compound & symmetry & case & functional & remark & result \\
\hline
Ag4Zn2TiGeSe8 & C2 & - & r²SCAN & - & atomic volume 25 Å^3/atom \\
AgPdS$_{2}$O$_{8}$ & P-1 & - & r²SCAN & - & shortest S–O distance 1.46 Å; shortest Pd–O distance 2.03 Å; shortest Ag–O distance 2.74 Å \\
SnAl$_{2}$InSe$_{6}$ & C2/c & - & r2SCAN+rVV10 & - & ρλ product along the least favorable axis 219 ×10⁻¹⁶ Ω m² \\
NbYN$_{2}$ & P6$_{3}$/mmc & at 600 K & r²SCAN & - & single-grain lattice thermal conductivity κ$_{l}$ (a axis, 100 nm grain) 24 W/m·K; lattice thermal conductivity along the b axis within a single 100 nm grain 24 W/m·K; intragranular κ$_{lat}$ along the c axis (grain size 100 nm) 13 W/m·K \\
tungsten difluoride dioxide (WO$_{2}$F$_{2}$) & Pmc2$_{1}$ & hole carriers & HSE06 + SOC & - & peak relaxation-time-normalized power factor at 300 K 9.6 ×10¹⁰ W/(m K² s); peak relaxation-time-normalized power factor at 600 K 19 ×10¹⁰ W/(m K² s); peak relaxation-time-normalized power factor at 900 K 27 ×10¹⁰ W/(m K² s) \\
LaCr3(BO3)4 & R32 & - & r2SCAN+U & - & theoretical electronic band gap 3.1 eV \\
amorphous C83Si17 at 2.318 g/cm³ & - & - & r2SCAN+rVV10 & a learned potential made the glass; this method failed its lab check; its conductivities tend to be low & Allen-Feldman thermal conductivity at 300 K 1.27 W/m·K; thermal diffusivity D at T = 300 K 0.702 mm²/s \\
titanium(II) sulfide (TiS) & I4$_{1}$md & - & r²SCAN & - & elastic constant C$_{11}$ 302 GPa; elastic constant C$_{12}$ 88.3 GPa; elastic constant C$_{13}$ 80.1 GPa; elastic constant C$_{33}$ 257 GPa; elastic constant C$_{44}$ 102 GPa; elastic constant C$_{66}$ 146 GPa \\
AlZn$_{2}$Rh$_{4}$Hf & P4/mmm & - & r²SCAN & - & electron-phonon coupling strength 0.11; percentage of the electron-phonon coupling constant λ from the three lowest branches 28 %; SC transition temperature (Tc) 0.00 K; anisotropic T$_{c}$ 0.00 K; electronic specific heat coefficient γ including electron-phonon enhancement 4.9 mJ/(K² mol of formula units); total DOS at the Fermi level (both spins) 0.23 per eV per atom \\
MnCs$_{2}$F$_{5}$ & P4/mmm & at 300 K & r2SCAN+U & - & 50% thermal conductivity accumulation frequency 44 cm^-1; 90% thermal conductivity accumulation frequency 292 cm^-1 \\
AuLa$_{2}$S$_{4}$ & P2$_{1}$/c & - & r2SCAN shifted to the HSE06 gap & - & theoretical absorption edge offset above E$_{g}$ 0.25 eV; E$_{onset}$ (direct absorption, α = 10/μm) 3.09 eV; direct absorption coefficient at 589 nm 0.00 per μm; photovoltaic efficiency limit of a 0.5 μm film from direct optical transitions 7.3 % \\
tetragonal Mn2B & I4/mcm & - & r²SCAN & - & μ$_{spin}$(Mn) 2.64 Bohr magnetons \\
HgTl$_{2}$Cl$_{8}$ & C2/m & orbitals: Cl Hg Tl & r2SCAN+rVV10 & - & monolayer VBM Tl(p) fraction 0.00 %; Cl s contribution to the monolayer conduction band minimum 4 %; relative Cl-p weight at the conduction band edge of the isolated layer 48 %; Hg s contribution to the monolayer conduction band minimum 1 %; Hg d-orbital contribution to the CBM of an isolated layer 0.00 %; Tl s contribution to the monolayer conduction band minimum 44 % \\
BaSb2B4O12 & C2/c & (10-1) surface, ending in half a plane of O over half a plane of O, B, half a plane of O, O, O, half a plane of O and B, from the bulk band edges & r²SCAN & - & valence band maximum below the vacuum level 8.2 eV \\
B4MnRh4Y2 & Fmmm & j: 0.55, double counting: fixed, bands: r2scan, kelvin: 600 & r2SCAN+DMFT at 600 K with J = 0.55 eV and a fixed double counting, paramagnetic & - & gap in the paramagnetic DMFT spectral function 0.0 eV; maximum single-axis long-lived local moment of the paramagnetic phase from DMFT 0.75 Bohr magnetons; largest instantaneous local magnetic moment along one axis from DMFT 1.91 Bohr magnetons \\
SnIn$_{2}$MgAs$_{4}$ & I-42m & Er incorporated on the In sublattice, in the growth that favours it most & r2SCAN+rVV10 with HSE06 band edges & - & formation energy for E$_{F}$ in the middle of the band gap 1.59 eV \\
wolframite-type zinc molybdate & - & +1.5% uniaxial strain along [001] & LC-ωPBE & - & lowest zone-center optical phonon frequency (negative if imaginary) 83.46 cm^-1 \\
BaHI & P4/nmm & - & r2SCAN+rVV10 & - & avg. Bader vol. (Ba) 27.1 Å3; avg. Bader vol. (H) 12.4 Å3; avg. Bader vol. (I) 45.9 Å3 \\
Ca3InP3 & Pnma & - & r2SCAN shifted to the HSE06 gap & - & refractive index in the long-wavelength limit 2.87; electronic contribution to the dielectric constant 8.23; real refractive index (589 nm) 3.34; zero-frequency electronic birefringence Δn(0) 0.049; birefringence at 589 nm 0.132; E$_{onset}$ (direct absorption, α = 1/μm) 2.09 eV \\
Ti$_{4}$Nd$_{3}$O$_{12}$ & Pnma & - & r2SCAN+U shifted to the HSE06 gap & - & refractive index in the long-wavelength limit 2.35; electronic contribution to the dielectric constant 5.53; zero-frequency electronic birefringence Δn(0) 0.277; birefringence at 589 nm 1.294; E$_{onset}$ (direct absorption, α = 1/μm) 1.55 eV \\
Ti$_{8}$C$_{3}$N$_{4}$ & C2/m & - & r²SCAN & - & net spin moment 0.0 μB per atom \\
BePt4S5 & I-4m2 & - & HSE06 & - & theoretical smallest direct gap 2.01 eV \\
C$_{26}$H$_{24}$Cd$_{2}$N$_{6}$O$_{14}$ & P-1 & - & r2SCAN+rVV10 shifted to the HSE06 gap & - & E$_{onset}$ (direct absorption, α = 1/μm) 3.17 eV; theoretical absorption edge offset above E$_{g}$ 0.03 eV; E$_{onset}$ (direct absorption, α = 10/μm) 4.13 eV; direct absorption coefficient at 589 nm 0.00 per μm; photovoltaic efficiency limit of a 0.5 μm film from direct optical transitions 2.1 % \\
NpP$_{4}$S$_{12}$ & I4$_{1}$/a & - & r²SCAN & - & electric field gradient (EFG) V$_{zz}$ at phosphorus nuclei -3.30 ×10²¹ V/m²; P-site field-gradient asymmetry parameter 0.63 \\